Simulation summary

Within DFT-r2SCAN, tetragonal Al5 Rh1 Sc1 (P4/mmm) is found to have an energy above hull of 0.0 meV/atom, a cohesive energy of 4.59 eV/atom, a states at Fermi level of 0.30 per eV per atom, an unenhanced Sommerfeld coefficient of 4.90 mJ/(mol K²) and a density of 3.98 g/cm³.
Ca5Mg (Cmmm) was studied in DFT-r2SCAN, where its energy above hull equals 35 meV/atom, its cohesive energy equals 2.02 eV/atom, its states at Fermi level equals 1.07 per eV per atom, its unenhanced Sommerfeld coefficient equals 15.12 mJ/(mol K²) and its density equals 1.60 g/cm³.
Within DFT-r2SCAN, orthorhombic Ir1 La1 Pd1 (Imma) is found to have an energy above hull of 64 meV/atom, a cohesive energy of 5.81 eV/atom, a states at Fermi level of 0.59 per eV per atom, an unenhanced Sommerfeld coefficient of 4.20 mJ/(mol K²), a density of 12.53 g/cm³ and a formation energy with spin-orbit coupling of -0.753 eV/atom.
Within DFT-r2SCAN, rhombohedral In4 Pd3 Pt1 (R-3m) is found to have an energy above hull of 42 meV/atom, a cohesive energy of 4.00 eV/atom, a states at Fermi level of 0.32 per eV per atom, an unenhanced Sommerfeld coefficient of 6.00 mJ/(mol K²), a density of 11.55 g/cm³ and a formation energy with spin-orbit coupling of -0.541 eV/atom.
Within DFT-r2SCAN, Sc6RuAl (I4/mmm) is found to have an energy above hull of 89 meV/atom, a cohesive energy of 4.51 eV/atom, a states at Fermi level of 0.50 per eV per atom, an unenhanced Sommerfeld coefficient of 9.36 mJ/(mol K²) and a density of 3.83 g/cm³.
NbFePt4 (C2/m) was studied in DFT-r2SCAN, where its energy above hull equals 81 meV/atom, its cohesive energy equals 6.15 eV/atom, its states at Fermi level equals 0.55 per eV per atom, its unenhanced Sommerfeld coefficient equals 7.74 mJ/(mol K²), its density equals 16.95 g/cm³ and its formation energy with spin-orbit coupling equals -0.495 eV/atom.
Within DFT-r2SCAN, orthorhombic Hf4 O1 (Cmce) is found to have an energy above hull of 8 meV/atom, a cohesive energy of 6.83 eV/atom, a states at Fermi level of 0.43 per eV per atom, an unenhanced Sommerfeld coefficient of 5.10 mJ/(mol K²), a density of 13.29 g/cm³ and a formation energy with spin-orbit coupling of -1.176 eV/atom.
Within DFT-r2SCAN, MgTiPd2Ga2 (P-3m1) is found to have an energy above hull of 59 meV/atom, a cohesive energy of 3.97 eV/atom, a states at Fermi level of 0.60 per eV per atom, an unenhanced Sommerfeld coefficient of 8.46 mJ/(mol K²) and a density of 7.38 g/cm³.